DFT results

Within DFT (r2SCAN), strontium tin oxide (Sr6SnO8) in Fm-3m, no. 225 is found to have an n-type DOS effective mass of 0.40 m0, an effective density of states at the conduction band edge at room temperature of 6.4e+18 cm⁻³, an energy of the next conduction band above the lowest one of 1.63 eV, a hole effective mass mh* of 1.6 m0, a DOS effective mass m*_DOS (holes) of 7.6 m0 and a valence band effective density of states Nv at room temperature of 5.3e+20 cm⁻³.

magnesium iridium gallium germanide (Mg3IrGa3Ge2) in P-62m, no. 189 was studied in DFT (r2SCAN), where its unscreened free-electron (Drude) plasma energy equals 5.43 eV, its lowest of the three principal unscreened plasma energies equals 5.08 eV, its lowest plasmon excitation energy equals 15.89 eV, its solar absorptance of an opaque sample equals 43 %, its visible light transmittance of a 10 nm film equals 18 % and its hyperbolic bandwidth equals 0.00 eV.

Sb substituting for Ge (Sb_Ge) in BaCu2GeSe4 in P3121, no. 152 was studied in r2SCAN+rVV10 with HSE06 band edges, where its number of unpaired electrons (q = +1) equals 0.00, its number of unpaired electrons (q = 0) equals 1 and its number of unpaired electrons (q = -1) equals 0.00.

the strontium arsenate(10-11) surface in R-3m, no. 166 (half a layer of Sr termination above Sr and O, from the bulk band edges) was studied in DFT (r2SCAN), where its surface ionization potential (IP) equals 5.25 eV.

Mg2Rh3Al in Cmmm was studied in DFT (r2SCAN), where its σ_abs/V for a small spherical nanoparticle in water at λ = 400–700 nm equals 22 μm²/μm³ and its σ_abs/V for a small spherical nanoparticle in water at λ = 700–1350 nm equals 7.0 μm²/μm³.

Within r2SCAN+DMFT at 600 K, paramagnetic, copper beryllium oxide (CuBeO2) in P42/mmc, no. 131 (double counting: following, kelvin: 600) is found to have a largest long-lived local moment along one axis in paramagnetic DMFT of 0.84 μB and a highest DMFT-calculated instantaneous local moment along the quantization axis of 0.94 μB.

Within r2SCAN+rVV10, InAsTe3 in P21/m, no. 11 (at 300 kelvin) is found to have a median group velocity of heat-carrying phonons along the direction of lowest thermal conductivity of 1.1 km s⁻¹ and a median τph (heat carriers, lowest-κ direction) of 52 ps.

KNbO3/SrTiO3 (substrate: SrTiO3(001)) was studied in a dielectric-dependent hybrid+SOC, where its valence band offset Ev(KNbO3) − Ev(SrTiO3) equals -0.245 eV, its computed Eg(KNbO3) equals 2.983 eV and its computed Eg(SrTiO3) equals 3.447 eV.

La4BBr5 in C2/m, no. 12 was studied in r2SCAN+rVV10, where its mean La Bader volume equals 24.3 Å3, its mean B Bader volume equals 25.4 Å3 and its mean Br Bader volume equals 38.4 Å3.

MgAg9Zn2 in P4/mmm was studied in DFT (r2SCAN), where its unscreened free-electron (Drude) plasma energy equals 8.31 eV, its lowest of the three principal unscreened plasma energies equals 8.21 eV, its plasmonic figure of merit −ε′/ε″ at 633 nm equals 5.9, its solar absorptance of an opaque sample equals 13 %, its visible light transmittance of a 10 nm film equals 51 % and its hyperbolic bandwidth equals 0.00 eV.

AlGaSb2(001) with a CuAl2 overlayer was studied in r2SCAN with HSE06 band edges (remark: this method failed its lab check), where its Schottky barrier height for electrons equals 0.47 eV and its Schottky barrier height for holes equals 0.38 eV.

Within DFT (r2SCAN), yttrium boride (Y2B5) in C2/c, no. 15 is found to have an elastic tensor component C44 of 116 GPa, an elastic tensor component C55 of 108 GPa, an elastic tensor component C66 of 52.5 GPa, an elastic tensor component C15 of 58.4 GPa, an elastic tensor component C25 of -20.1 GPa and an elastic tensor component C35 of -28.5 GPa.

Ba2Au4GeSi3 in P-4m2 was studied in DFT (r2SCAN), where its partial DOS of Ba 5d states at EF per eV and Ba atom equals 0.43, its partial DOS of Au 5d states at EF per eV and Au atom equals 0.14, its partial DOS of Ge 4s states at EF per eV and Ge atom equals 0.095, its partial DOS of Ge 4p states at EF per eV and Ge atom equals 0.40 and its partial DOS of Si 3p states at EF per eV and Si atom equals 0.57.

I222 Ag2BaSnSe4(010) on R-3m KYS2(0001) was studied in r2SCAN+rVV10 with HSE06 band edges, where its valence band offset Ev(Ag2BaSnSe4) − Ev(KYS2) equals -0.65 eV and its conduction band offset Ec(Ag2BaSnSe4) − Ec(KYS2) equals -3.02 eV.

Within DFT (PBEsol), Mn substituting for Co (Mn_Co) (site 1 of 2) in cobalt nickel silicide (Co3NiSi8) in P4/mmm, no. 123 (1 in every 12 substituted) is found to have a substitutional energy of 1.39 eV.

Within DFT (r2SCAN), the (01-15) surface of palmierite-type Ba3Nb2O8 in R-3m (ending in O over 2 O) is found to have a shift of the outer O atoms toward the vacuum, relative to the slab midplane of -0.14 Å.